First-principles data

We ran r2SCAN on the (10-11) surface of MgNi3Rh3P4 (space group P-6m2) (remark: on the MgRh side of (10−11), next to Rh) and found that its r2SCAN activation energy for CH₄ dissociation from the gas phase is 0.636 eV, its energy barrier for CH₄ dissociation from the molecularly adsorbed state (r²SCAN) is 0.86 eV, its transition-state (TS) energy for CH₄ splitting at the r2SCAN level is 0.64 eV and its DFT-r2SCAN energy of side-by-side CH₄ dissociation products is 0.09 eV.